Computed values

Within r2SCAN meta-GGA, Cu8Si25 in P-3m1 (no spin) is found to have a calculated E_gap of 0.00 eV.

chalcopyrite ZnSiAs2 was studied in r²SCAN shifted to the HSE06 gap, where its calculated absorption onset relative to the band gap equals 0.39 eV, its photon energy at which the direct absorption coefficient reaches 10 μm⁻¹ equals 2.73 eV, its coefficient of direct absorption for 589 nm light equals 0.57 per μm and its η_max of an ideal 0.5 μm thick solar cell (direct transitions only) equals 16.0 %.

Within HSE06 hybrid DFT, orthorhombic Na2Al2Po3Te in Fmm2 is found to have a calculated E_gap of 1.60 eV.

Within r2SCAN meta-GGA, La3Ir3Si7 in Amm2 is found to have a DOS at E_F of 0.40 per eV per atom.